r2SCAN+rVV10 gives cubic BaNbO3 a net magnetic moment of 0.00 μB per formula unit.
r2SCAN+U predicts that BaSr2Y2Cu2PtO10 [Cm] has a net magnetic moment of 0.00 μB per formula unit.
r2SCAN predicts that strontium lanthanum zinc oxide (SrLa2ZnO5) [P4/ncc] has a net magnetic moment of 0.00 μB per formula unit.
r2SCAN gives radium rhodium silicide (RaRh2Si2) [I4/mmm] a net magnetic moment of 0.00 μB per formula unit.
r2SCAN predicts that thallium metaniobate [Amm2] has a net magnetic moment of 0.00 μB per formula unit.
r2SCAN predicts that terbium nickel silicide (TbNi6Si4) [P-6m2] (remark: 4f moments left out) has a net magnetic moment of 0.00 μB per formula unit.
PBE+U predicts that rubidium sodium manganese chloride (Rb2NaMnCl6) [P2_1/c] has a net magnetic moment of 4.0 μB per formula unit.
r2SCAN predicts that TaBC2 [R-3m] has a net magnetic moment of 0.00 μB per formula unit.
r2SCAN+U gives Ba2MnIrO6 [Fm-3m] a net magnetic moment of 2.0 μB per formula unit.
r2SCAN predicts that Bi2CdO5 [Pbca] has a net magnetic moment of 0.00 μB per formula unit.
r2SCAN predicts that LiPd2Bi [Fm-3m] has a net magnetic moment of 0.00 μB per formula unit.
HSE06 predicts that HgGe(PO4)2 [C2/m] has a net magnetic moment of 0.00 μB per formula unit.
r2SCAN+rVV10 predicts that RbTa2O2Cl4 [Pmm2] has a net magnetic moment of 0.00 μB per formula unit.
LDA+SOC predicts that vanadium ruthenium iridium oxide (VRuIr2O8) [Immm] (remark: another spin order may be lower) has a net magnetic moment of 0.55 μB per formula unit.
r2SCAN+rVV10 predicts that sodium strontium aluminum phosphide (Na3Sr3AlP4) [P6_3mc] has a net magnetic moment of 0.00 μB per formula unit.
PBE predicts that Eu2MgSiO6 [Fm-3m] has a net magnetic moment of 12.0 μB per formula unit.